Crystal & Symmetry & Functional & Result \\
\hline
CaMgAuIn & C2/m, no. 12 & r²SCAN & states at Fermi level with spin-orbit coupling 0.40 per eV per atom \\
TaZn3 & Pm-3m, no. 221 & r²SCAN & states at Fermi level with spin-orbit coupling 0.29 per eV per atom; cohesive energy with spin-orbit coupling 3.09 eV/atom \\
Hf2Ta4Ga3C3 & C2/c, no. 15 & r²SCAN & states at Fermi level with spin-orbit coupling 0.24 per eV per atom \\
Sn6As2Te3Se & C2/m, no. 12 & r²SCAN+rVV10 & states at Fermi level with spin-orbit coupling 0.43 per eV per atom \\
TiSiTe & P4/nmm & r²SCAN+rVV10 & states at Fermi level with spin-orbit coupling 0.32 per eV per atom \\
NdRu4Sb12 & Im-3 & r²SCAN & states at Fermi level with spin-orbit coupling 0.48 per eV per atom \\
Mg2HfPt3 & P-3m1, no. 164 & r²SCAN & states at Fermi level with spin-orbit coupling 0.43 per eV per atom; cohesive energy with spin-orbit coupling 5.11 eV/atom \\
Pt4B & R-3m, no. 166 & r²SCAN & states at Fermi level with spin-orbit coupling 0.59 per eV per atom; cohesive energy with spin-orbit coupling 5.50 eV/atom \\